{"formula": "cubic AgPtSbZn", "sg": "F-43m, cubic", "xc": "r2SCAN", "unit cell volume (16 atoms) [Å³]": 286.5}
{"formula": "BiSbTe3", "sg": "P21/m", "xc": "PBE+D3(BJ)", "unit cell volume [Å³]": 324.2, "number of atoms in the cell": 10}
{"formula": "trigonal Al3As4Ga", "sg": "P3m1, trigonal", "xc": "PBEsol", "volume of the conventional unit cell [Å³]": 182.3, "number of formula units Z": 1, "volume per atom [Å³]": 22.79}
{"formula": "W8Cr", "sg": "I4/mmm", "xc": "r2SCAN", "volume of the unit cell (Z = 2) [Å³]": 278.5}
{"formula": "orthorhombic SnTe", "sg": "Pnma, orthorhombic", "xc": "r2SCAN+rVV10", "unit-cell volume (8 atoms) [Å³]": 257.9}
{"formula": "monoclinic S2SnSr", "sg": "P2_1/c, monoclinic", "xc": "PET-OMat-S (machine-learned potential)", "unit cell volume (Z = 4) [Å³]": 439.4}
{"formula": "orthorhombic MoS4W", "sg": "Pmma, orthorhombic", "xc": "GFN1-xTB (tight binding)", "remark": "doubtful: it relaxed to a cell whose proportions differ from the given one's by over 8%", "volume of the conventional unit cell [Å³]": 207.9, "number of atoms in the cell": 12, "volume per atom [Å³]": 17.32}
{"formula": "C11b Ni2Ta", "xc": "r2SCAN", "volume of the unit cell [Å³]": 77.40, "number of formula units Z": 2}
{"formula": "bunsenite (NiO)", "xc": "r2SCAN+U+rVV10", "volume of the unit cell [Å³]": 72.48, "number of atoms in the cell": 8}
{"formula": "orthorhombic C3Cl4S2", "sg": "Cmcm, orthorhombic", "xc": "r2SCAN+rVV10", "cell volume [Å³]": 796.0, "number of atoms in the cell": 36}
{"formula": "hexagonal CNbSiZr", "sg": "P6_3mc, hexagonal", "xc": "HSEsol+SOC", "unit cell volume [Å³]": 115.6, "number of atoms in the cell": 8}
{"formula": "monoclinic As2Ba3Sb2SrZn2", "sg": "Pm, monoclinic", "xc": "r2SCAN", "cell volume V [Å³]": 343.5, "number of atoms in the cell": 10}